Simulation summary

Crystal & Symmetry & Functional & Largest Pockels coefficient [pm/V] & Largest n3r [pm/V] & Largest n3r over the permittivity along the field [pm/V] \\
\hline
MgP$_{2}$ & P4$_{3}$2$_{1}$2 & r²SCAN & 0.06 & 1.10 & 0.12 \\
BeCuGaSe$_{3}$ & Cm & r²SCAN & 3.14 & 67.3 & 6.96 \\